Crystal & Space group & System & Theory & Result \\
\hline
vacancy-ordered double perovskite rubidium hexabromostannate & - & n-type conduction & r2SCAN + spin-orbit coupling & thermoelectric power at 600 K and a carrier density of 1e+18 cm⁻³ -448 uV/K; thermoelectric power at 600 K and a carrier density of 1e+19 cm⁻³ -255 uV/K; thermoelectric power at 600 K and a carrier density of 1e+20 cm⁻³ -96 uV/K \\
CsCaCrF6 & Imma & - & HSE06 & calculated energy band gap 5.41 eV \\